| formula | space group | functional | result |
|---|---|---|---|
| orthorhombic Sc₃Pt | Cmcm | DFT-r2SCAN | mean Bader charge (Sc) 0.99 e; mean Bader charge (Pt) -2.98 e |
| triclinic C₁₄H₂₀CoN₈O₈ | P1̄ | r²SCAN+rVV10 | mean Bader charge (Co) 1.42 e; mean Bader charge (C) 0.44 e; mean Bader charge (O) -1.27 e; mean Bader charge (N) -0.53 e; mean Bader charge (H) 0.34 e |
| orthorhombic Na₂UO₂(P₂O₇) | Pna2₁ | DFT-r2SCAN | mean Bader charge (Na) 0.91 e; mean Bader charge (U) 3.13 e; mean Bader charge (P) 3.88 e; mean Bader charge (O) -1.41 e |
| C14H12CuN6O2S2 | P-1 | r²SCAN+rVV10 | mean Bader charge (Cu) 1.15 e; mean Bader charge (C) 0.44 e; mean Bader charge (O) -1.19 e; mean Bader charge (N) -1.37 e; mean Bader charge (H) 0.24 e; mean Bader charge (S) 0.16 e |